1T-tantalum disulfide by optB86b-vdW → net magnetization 0.0 μ_B/atom
Hf3Ni3Pb2Bi [Imm2] by DFT (r2SCAN) → net magnetization 0.0 μ_B/atom
Pd5InGe [P4/mmm] by DFT (r2SCAN) → net magnetization 0.0 μ_B/atom
BaRh2GeAs [I4mm] by DFT (r2SCAN) → net magnetization 0.0 μ_B/atom